DFT results

r2SCAN predicts that SrNiPt [P63/mmc] has a real part of the relative permittivity at 633 nm of 3.7 and an imaginary part of the dielectric function at 633 nm of 18.
r2SCAN predicts that Y4NiGa3 [Pmm2] has a plasma frequency ωp of 2.70 eV, a √⟨v_F²⟩ of 3.12 ×10⁵ m/s, a figure of merit ρ0λ of 22.0 ×10⁻¹⁶ Ω m², a lowest Drude plasma frequency of 1.48 eV, an ωp,max of 3.37 eV and a product of bulk resistivity and mean free path (ρ0λ) along the optimal axis of 14.5 ×10⁻¹⁶ Ω m².
r2SCAN predicts that NiAu2CuIn2 [P3m1] has a N(E) within ~0.2 eV of EF of 0.294 states/eV per atom.
rev-vdW-DF2 predicts that La_Y in rhombohedral YSc2Pd4Zn [R-3m, No. 166] (substituted fraction x = 1/4) has a N(E) within ~0.4 eV of EF of 0.626 states/eV per atom.